DFT results

At the DFT-r2SCAN level, GaV₂Nb (P4/mmm) shows an ε′(633 nm) of 11 and an imaginary part of the relative permittivity at 633 nm of 30.
At the DFT-r2SCAN level, SrP₂TeO₈ (P2₁/c) shows a volume per atom of 13.2 Å^3/atom.
At the r2SCAN+rVV10 with HSE06 band edges level, SnO/PtSTe bilayer (remark: this method failed a lab check: barrier for holes) shows a valence band lineup (PtSTe measured from SnO) of 1.20 eV.
According to DFT-PBEsol, Pd₉Fe₂Mg (I4/mmm) has an average DOS within approximately ±0.4 eV of the Fermi level of 0.878 states/eV per atom, a spin polarisation near the Fermi level of -22.05 % and a maximum atom-resolved spin moment of 3.283 μ_B.
According to DFT-HSE06, Rb4LiMn3F12 (Im-3m) has a magnitude of the largest Mn magnetic moment within atomic spheres of 4.01 μ_B.
According to DFT-HSE06, IrBaLi₂Br₈ (P2/m) has a calculated VBM–CBM gap of 0.82 eV.
According to r2SCAN+rVV10, IrGdI₆ (C2) has a magnetic moment per atom of 0.88 μ_B/atom.
According to r2SCAN+rVV10, YTeAt (Pmmn) has an in-plane electron effective mass of 0.61 m₀, an electron effective mass for density of states calculations of 1.4 m₀, a CB effective density of states at room temperature of 4e+19 cm⁻³, an energy difference between the first and second conduction bands of 0.00 eV, an effective mass (holes) of 0.52 m₀ and an effective hole mass in the layer plane of 0.36 m₀.
According to DFT-r2SCAN, RhNb₃Ti₄ (Pmmm) has an antiferromagnetic-to-paramagnetic transition temperature of 91 K, a mean-field estimate of the ordering temperature of 127 K and a spin wave (SW) bandwidth W_SW of 155 meV.
At the r2SCAN+U level, Sc₂FeCuO₆ (Pbam) shows a magnetic moment per atom of 0.00 μ_B/atom.
According to DFT-HSE06, Ir₂RuSi₂ (P3̄m1) has a lowest optical phonon frequency at Γ (imaginary shown as negative) of 135.9 cm^-1.
At the DFT-r2SCAN level, SrEuTiO4 (I4mm) shows an average QTAIM atomic volume of Sr of 16.1 Å^3, an average QTAIM atomic volume of Eu of 17.4 Å^3, an average QTAIM atomic volume of Ti of 6.7 Å^3 and an average QTAIM atomic volume of O of 13.4 Å^3.
According to HSE06 + spin-orbit coupling, holes in ordered Mg₀.₅Hg₀.₅S (P3m1) has a Seebeck coefficient (1e+18 cm⁻³ doping, 300 K) of 590 μV/K, a Seebeck coefficient (1e+19 cm⁻³ doping, 300 K) of 392 μV/K, a Seebeck coefficient (1e+20 cm⁻³ doping, 300 K) of 202 μV/K and a Seebeck coefficient (1e+21 cm⁻³ doping, 300 K) of 57 μV/K.
According to DFT-r2SCAN, In₃RuMgLa (Pmma) has a ⟨q_Bader⟩(La) of 1.28 e, a ⟨q_Bader⟩(Mg) of 1.52 e, a ⟨q_Bader⟩(Ru) of -1.47 e and a ⟨q_Bader⟩(In) of -0.44 e.
According to DFT-r2SCAN, TiIn₂O₅ (Cmcm) (temp. 300 K) has a κ_ph of 5.5 W/mK, a monoisotopic lattice thermal conductivity of 5.5 W/mK, a lattice contribution to the thermal conductivity with 100 nm grains of 3.5 W/mK, a thermal diffusivity α (lattice only) of 2.3 mm²/s, a volumetric heat capacity at constant volume of 2.42 MJ/(m³ K) and a heat-capacity-weighted mean anharmonic linewidth relative to frequency (%) of 4.0.
According to DFT-r2SCAN, Au₅Ca₆ (Immm) has a bulk modulus K of 47 GPa.